Simulation summary

ZrTi2N [Cmmm] by r2SCAN => atomic volume 15.2 Å³/atom
LaYTeO6 [P-31c] by r²SCAN shifted to the HSE06 gap => direct absorption onset at α = 1 μm⁻¹ 5.39 eV, calculated onset–gap separation (E_onset − E_gap) 0.21 eV, direct absorption onset at α = 10 μm⁻¹ 5.78 eV, direct absorption coefficient at 589 nm 0.00 per μm, theoretical maximum power conversion efficiency of a 0.5 μm thick solar cell from direct absorption 0.0 %
RbCuPdSe5 [P21/m] by r2SCAN => enthalpy of formation -0.51 eV per atom
K4CdAs2 [R-3m] by r²SCAN+rVV10 shifted to the HSE06 gap => long-wavelength refractive index 2.33, ε∞ 5.44, refractive index n (λ = 589 nm) 2.91, optical anisotropy Δn in the long-wavelength limit 0.613, refractive-index anisotropy at 589 nm 1.164, direct absorption onset at α = 1 μm⁻¹ 1.92 eV
Co0.75Zn0.25TiO3 [R-3], configurationally random alloy by r²SCAN+U => enthalpy of formation -2.55 eV per atom
D0a MoNi3 by r2SCAN => median phonon energy weighted by contribution to the resistivity at 77 K 20 meV
Y6PdBr10 [P-1], at 300 K by r²SCAN+rVV10 => κL ∥ a (within one 100 nm grain) 0.81 W/m·K, lattice thermal conductivity κL of an individual 100 nm crystallite along the b axis 0.71 W/m·K, lattice thermal conductivity along the c axis within a single 100 nm grain 0.65 W/m·K
Sr2Mg4Ag3Zn [P-4m2] by r2SCAN => density of states at the Fermi level 0.51 per eV per atom